Computed values

[r²SCAN] β-TiCu4: Bader partial charge averaged over Ti sites = 1.41 e, Bader partial charge averaged over Cu sites = -0.35 e
[r²SCAN] Zn3Ga7 (No. 12): Bader partial charge averaged over Zn sites = 0.10 e, Bader partial charge averaged over Ga sites = -0.04 e
[r²SCAN] Sc2TiTaN4 (No. 10): Bader partial charge averaged over Sc sites = 1.77 e, Bader partial charge averaged over Ti sites = 1.83 e, Bader partial charge averaged over Ta sites = 2.18 e, Bader partial charge averaged over N sites = -1.89 e
[r²SCAN] Cu4InGa (C2/m): Bader partial charge averaged over Cu sites = -0.14 e, Bader partial charge averaged over In sites = 0.39 e, Bader partial charge averaged over Ga sites = 0.16 e
[r²SCAN+U] Rb2KPuO5 (No. 71): Bader partial charge averaged over Rb sites = 0.85 e, Bader partial charge averaged over K sites = 0.88 e, Bader partial charge averaged over Pu sites = 2.72 e, Bader partial charge averaged over O sites = -1.06 e
[r²SCAN+rVV10] Tl2NpSnS4 (P2/m): Bader partial charge averaged over Tl sites = 0.60 e, Bader partial charge averaged over Np sites = 1.99 e, Bader partial charge averaged over Sn sites = 1.11 e, Bader partial charge averaged over S sites = -1.07 e
[r²SCAN] BaSr3Ga (No. 12): Bader partial charge averaged over Ba sites = 0.86 e, Bader partial charge averaged over Sr sites = 0.55 e, Bader partial charge averaged over Ga sites = -2.50 e
[r²SCAN+rVV10] K2AgTaTe4 (No. 70): Bader partial charge averaged over K sites = 0.83 e, Bader partial charge averaged over Ag sites = 0.05 e, Bader partial charge averaged over Ta sites = 1.39 e, Bader partial charge averaged over Te sites = -0.77 e
[r²SCAN+U] Ni3O4 (No. 12): Bader partial charge averaged over Ni sites = 1.41 e, Bader partial charge averaged over O sites = -1.06 e
[r²SCAN] Ba3Mg4In2 (No. 12): Bader partial charge averaged over Ba sites = 1.08 e, Bader partial charge averaged over In sites = -2.18 e
[r²SCAN] Nb2Co3Ru3 (No. 47): Bader partial charge averaged over Nb sites = 1.25 e, Bader partial charge averaged over Co sites = -0.21 e, Bader partial charge averaged over Ru sites = -0.62 e
[r²SCAN+rVV10] C16H21AlClN (No. 2): Bader partial charge averaged over N sites = -1.25 e, Bader partial charge averaged over H sites = 0.05 e, Bader partial charge averaged over Al sites = 2.40 e, Bader partial charge averaged over C sites = -0.09 e, Bader partial charge averaged over Cl sites = -0.84 e